Computed values

compound & space group & theory & result \\
\hline
As1 Co3 Sb5 & P2/m & r²SCAN & cell volume V 347.9 Å³; number of formula units Z 2 \\
Ce1 O6 Os1 Sr2 & P2$_{1}$/c & r²SCAN & volume of the conventional unit cell (20 atoms) 284.0 Å³; volume per atom 14.20 Å³ \\
skutterudite LaRu$_{4}$Sb$_{12}$ & - & optB88-vdW & unit cell volume (34 atoms) 833.0 Å³; volume per atom 24.50 Å³ \\
Cu1 Mg2 O3 & Immm & r2SCAN+U & unit-cell volume 112.1 Å³; number of formula units Z 2 \\
Co2 Mo2 Si2 Zr3 & Amm2 & r²SCAN & unit cell volume (18 atoms) 292.9 Å³ \\
Al1 B2 Sb3 & P6$_{3}$mc & PBEsol & unit cell volume (Z = 2) 254.9 Å³ \\
SrO4 & C2/c & r²SCAN & unit cell volume (Z = 4) 247.2 Å³ \\
Co2 Fe1 Mn1 Ni4 & Pmm2 & PBEsol & unit cell volume (Z = 1) 85.35 Å³ \\
NdPt2 & Fd-3m & r²SCAN & volume of the unit cell (24 atoms) 466.8 Å³ \\
Cl1 Cr1 O1 & Pmmn & r²SCAN & cell volume 98.88 Å³; number of formula units Z 2 \\
SrZnInCd2 & C2 & HSE06 & unit cell volume (Z = 2) 257.4 Å³; volume per atom 25.74 Å³ \\
V2CN & P63/mmc & r2SCAN+rVV10 & cell volume (8 atoms) 69.36 Å³ \\
BaCaSn2O6 & P4/mmm & r²SCAN & volume of the conventional unit cell 135.7 Å³; number of atoms in the cell 10 \\
ordered MgS$_{0.25}$Se$_{0.5}$Te$_{0.25}$ & Fmm2 & HSE06 & unit-cell volume 861.5 Å³; number of atoms in the cell 32 \\
As1 B2 Ga4 N4 P1 & Cm & PBEsol & unit-cell volume (24 atoms) 283.5 Å³; volume per atom 11.81 Å³ \\
C3 Li3 Mn1 O9 & Ama2 & r2SCAN+U & unit cell volume 663.0 Å³; number of formula units Z 4 \\
Al1 As4 Ga1 In2 & Pmm2 & PET-OMat-S (machine-learned potential) & cell volume 212.2 Å³; number of formula units Z 1 \\
As1 Bi3 S3 Te3 & Pm & HSE06+D3(BJ) & conventional cell volume 269.4 Å³; number of atoms in the cell 10; volume per atom 26.94 Å³ \\
In1 Lu1 Sc1 Zn1 & I4/mmm & PET-OMAD-S (machine-learned potential) & unit-cell volume 336.3 Å³; number of formula units Z 4; volume per atom 21.02 Å³ \\
Cr2 Mo6 Sc3 Zr1 & R3m & BEEF-vdW & unit cell volume (hexagonal axes) 630.1 Å³; number of formula units Z 3 \\
cubic In$_{2}$O$_{3}$ & - & vdW-DF2 & volume of the conventional unit cell (80 atoms) 1146 Å³ \\
La2Rh & P-3m1 & HSE06 & unit-cell volume 104.6 Å³; number of atoms in the cell 3; volume per atom 34.87 Å³ \\
Ag1 F3 Ge1 & Cmc2$_{1}$ & r²SCAN & unit cell volume (Z = 4) 298.6 Å³ \\
Ag1 S3 Sb1 & C2/m & PET-OMat-S (machine-learned potential) & unit-cell volume 493.3 Å³; number of formula units Z 4; volume per atom 24.67 Å³ \\